La$_3$RuN in Pnma
functional: r²SCAN
ρλ along the worst axis: 46.6 ×10⁻¹⁶ Ω m²

LaAgIn$_6$ in P4/mmm
functional: r²SCAN
ρλ along the worst axis: 36.6 ×10⁻¹⁶ Ω m²

NbCrP in Pnma
functional: r²SCAN
ρλ along the worst axis: 30.8 ×10⁻¹⁶ Ω m²
charge-current spin polarization P$_j$: -37 %

Y3Rh9Si2Bi3 in P-62m
functional: r²SCAN
ρλ along the worst axis: 88.1 ×10⁻¹⁶ Ω m²

Y5Co4 in C2/m
functional: r²SCAN
ρλ along the worst axis: 61.7 ×10⁻¹⁶ Ω m²

Ti$_2$Ru$_5$SiB$_2$ in P4/mbm
functional: r²SCAN
ρλ along the worst axis: 32.6 ×10⁻¹⁶ Ω m²

La$_2$TaIr$_3$Si$_4$ in P-4m2
functional: r²SCAN
ρλ along the worst axis: 27.3 ×10⁻¹⁶ Ω m²

Ti2Ta3B6 in Cmmm
functional: r²SCAN
ρλ along the worst axis: 29.6 ×10⁻¹⁶ Ω m²